Simulation summary

According to PBEsol, quasi-harmonic to first order, Yb2RhCu3 [R-3m] has an average linear thermal expansion coefficient at 300 K (PBEsol) of 14.1 ×10⁻⁶ K⁻¹, an average α$_{L}$ (PBEsol, 300–1000 K) of 14.9 ×10⁻⁶ K⁻¹ and an average Grüneisen parameter at 300 K (PBEsol) of 1.76. According to PBE+D3(BJ), a nanosheet of monoclinic Hf1 Se2 Sn1 Te2 [Pm] (thickness 1 layer) has a cleaving energy of 0.35 J/m^2. At the DFT-r2SCAN level, Zr3N3TeF [Cmcm] shows a V/N of 16.1 Å³ per atom. At the PET-OMAD-S (machine-learned potential) level, LiI [P63/mmc] shows a heat of formation of -1.34 eV/atom. When LiI (NaCl type, Fm-3m) is measured, the formation enthalpy is -271.1 kJ/mol (298 K). At the PBE+D3(BJ) level, a sheet of MnS2 (two layers, parallel, S over Mn) shows an a-axis length of 3.283 Å, an avg. NN distance r$_{NN}$ of 2.320 Å, a height difference Δz between the highest and lowest atoms of 8.394 Å and a spacing d between monolayer centers in the bilayer of 5.715 Å. At the DFT-r2SCAN level, DyPt2Ge2 [P4/nmm] shows a heat of formation of -0.94 eV/atom. At the r2SCAN+SOC level, monoclinic Ni3 Sn4 [C2/m] shows a density of electronic states g(E) within roughly 0.2 eV on either side of the Fermi level of 0.388 states/eV per atom. At the PBE+D3(BJ) level, a nanosheet of monoclinic Hf1 Se4 Ta1 [P2/m] (2 monolayers) shows a cleaving energy of 0.56 J/m^2. At the DFT-r2SCAN level, monoclinic Li2 O5 V2 Zr1 [C2/m] shows a V/N of 9.6 Å³ per atom. At the PET-OMat-S (machine-learned potential) level, GaAlSb2 [P2/m] shows a heat of formation of -0.04 eV/atom. At the DFT-r2SCAN level, tetragonal Mn1 Na2 S4 Sn1 [I$\bar{4}$] shows a maximum local magnetic moment of 4.19 μB, a magnetisation μ$_{0M}$ of 0.00 T and a ferromagnetic stabilization energy relative to the lowest competing magnetic order of -7 meV per magnetic atom. At the DFT-r2SCAN level, rhombohedral Ge1 N6 W1 Zr2 [R3] shows a heat of formation of -0.87 eV/atom.